DFT results

compound	space group	system	theory	remark	effective mass of electrons [m_0]
triclinic Rb2Cr2O7	P-1	-	r2SCAN	-	38.00
K2AlInTe4	I-42m	-	r²SCAN+D3(BJ)-ATM	-	0.35
Na2Tb2ZrSe6	C2/m	-	r²SCAN+rVV10	-	0.63
Sr4BiSbO	#63	-	r²SCAN+rVV10	-	0.26
TiNb2O7	#8	-	r2SCAN	-	1.20
In3Al2GaN6	#12	-	HSE06	doubtful	0.30
YMo2F11	#72	-	r²SCAN+U	-	3.00
Ba2InF8	#2	-	r2SCAN	-	47.00
Sm10S19	P42/n	-	r2SCAN	-	0.40
KTlMo2O8	#164	-	r2SCAN	-	7.90
2H-CuGaO2	#194	+2% uniaxial strain along [0001], other dimensions held	PBEsol	-	0.44
GeBi2Te4	#160	R3m order with 30% unlike pairs	r²SCAN+rVV10	doubtful: the gap is so narrow that the bands may be inverted	0.28
ordered Hf0.25Zr0.75O2	#12	on the lattice of HfTi3O8	revTPSS	doubtful: a control may not isolate what it is meant to, or may not be quite as described	0.64
Fr2Tl2IBr3	Pm	-	HSE06	-	0.43
La5GdN6	#1	-	r2SCAN	-	0.90
CsAgFe2Br8	#147	-	r²SCAN+U+rVV10	-	18.00
Pt3S4O2	#146	-	rVV10	-	0.56
CaZnF4	#36	-	r2SCAN	-	0.59
HfSnCl6	#163	-	r²SCAN+rVV10	-	10.00
LiNbO3-type ZnSnO3	-	+1.5% biaxial strain in the (11-20) plane, other dimensions held	BEEF-vdW	-	0.16
chalcopyrite CuGaTe2	-	-	LDA	-	0.04
C17H16Br2N2	#4	-	r²SCAN+rVV10	-	2.90
Ag2MnCr2Se6	C2/m	-	r2SCAN	-	1.60
BaSr2Ca3Si2Cl4	C2	-	HSE06	doubtful	0.45